AlSe2 (P1) / rev-vdW-DF2 / volume of the conventional unit cell: 146.2 Å³ / number of atoms in the cell: 6